Computed values

| compound | symmetry | case | theory | result |
|---|---|---|---|---|
| hexagonal AgCuY2O4 | P-6m2 | 1/1 superlattice | r2SCAN meta-GGA | formation energy per atom -2.59 eV per atom |
| rhombohedral CdSc2O4 | R3m | - | MACE-MPA-0 (machine-learned potential) | shear modulus (VRH average) 37.56 GPa; polycrystalline Young's modulus (Hill) 103.1 GPa; c11 203.6 GPa; c12 126.0 GPa; c13 86.18 GPa; c33 205.9 GPa |
| Na2Li2TiSe4 | I-42m | - | r²SCAN+rVV10 | calculated bandgap energy 2.49 eV |
| rhombohedral ordered Mg0.25Zn0.75CO3 | R-3 | - | r2SCAN meta-GGA | c_V(298 K) 0.666 kJ/(kg K) |
| orthorhombic Al2AuTi3 | Cmmm | - | r2SCAN meta-GGA | formation energy per atom -0.50 eV per atom |
| tetragonal Cu2YLaO2S2 | P4mm | - | r2SCAN meta-GGA | V_zz at the La nucleus 2.90 ×10²¹ V/m²; quadrupole asymmetry parameter for lanthanum 0.00; magnitude of e²qQ/h at the La site 14.4 MHz; frequency of the uppermost La NQR line 3.09 MHz; V_zz at the Y nucleus 8.61 ×10²¹ V/m²; quadrupole asymmetry parameter for yttrium 0.00 |
| monoclinic Zn4Au2Y3 | C2/m | - | r2SCAN meta-GGA | compression modulus 84 GPa |
| monoclinic trivanadium tetrasulfide | C2/m | neutral vanadium-site vacancy, Wyckoff position 2a at (0, 0, 0), V-rich limit | r2SCAN meta-GGA | ΔE_f without atomic relaxation 3.16 eV; ΔM_tot 2.8 μB |